{"compound": "copper gallium oxide (CuGa3O6)", "space_group": "Cm, monoclinic", "method": "r2SCAN+U", "unit cell volume [Å³]": 208.6, "number of atoms in the cell": 20, "volume per atom [Å³]": 10.43}
{"compound": "iron aluminum oxide (FeAlO3)", "space_group": "Pna2_1, orthorhombic", "method": "r2SCAN+U", "unit cell volume (Z = 8) [Å³]": 395.6}
{"compound": "indium lead sulfide (In4PbS3)", "space_group": "I4/mmm, tetragonal", "method": "r2SCAN", "unit cell volume [Å³]": 386.9, "number of atoms in the cell": 16}
{"compound": "lithium zirconium telluride (LiZr2Te4)", "space_group": "P2/m, monoclinic", "method": "r2SCAN+rVV10", "unit cell volume [Å³]": 193.8, "number of atoms in the cell": 7, "volume per atom [Å³]": 27.68}
{"compound": "NbWO5", "space_group": "Pnma", "method": "r2SCAN+U", "unit cell volume [Å³]": 387.5, "number of atoms in the cell": 28}
{"compound": "zirconium aluminum selenide (Zr3AlSe)", "space_group": "Cmcm, orthorhombic", "method": "r2SCAN+SOC", "unit cell volume (Z = 4) [Å³]": 430.3}
{"compound": "CsBiTeO6", "space_group": "P312, trigonal", "method": "r2SCAN", "unit cell volume (9 atoms) [Å³]": 173.6}
{"compound": "calcium gallium oxide (Ca3GaO)", "space_group": "Pm-3m, cubic", "method": "r2SCAN", "unit cell volume [Å³]": 108.7, "number of formula units Z": 1}
{"compound": "HfUN2", "space_group": "P4/mmm", "method": "HSE06", "unit cell volume [Å³]": 50.43, "number of atoms in the cell": 4, "volume per atom [Å³]": 12.61}
{"compound": "intermetallic AuSn2", "space_group": "Fm-3m, cubic", "method": "PET-OMat-S (machine-learned potential)", "unit cell volume (Z = 4) [Å³]": 312.6, "volume per atom [Å³]": 26.05}
{"compound": "B2 RuAl", "space_group": "Pm-3m", "method": "PBE", "unit cell volume (2 atoms) [Å³]": 27.09}
{"compound": "Ti5SiBi2", "space_group": "I4/mcm, tetragonal", "method": "r2SCAN", "unit cell volume (32 atoms) [Å³]": 581.1}